Computed values

AgNbRb2S4 (Fddd); r²SCAN+D3(BJ)-ATM; unit cell volume: 1868 Å³; number of formula units Z: 8
AlC2Hf4Ru (P-6m2); MS1; unit cell volume: 125.4 Å³; number of atoms in the cell: 8; volume per atom: 15.68 Å³